Calculated properties

At the r²SCAN level, CmTa2O7 (space group C2/m) shows a SOC-corrected formation energy of -3.065 eV per atom and a DOS(E_F) (with SOC) of 0.18 per eV per atom.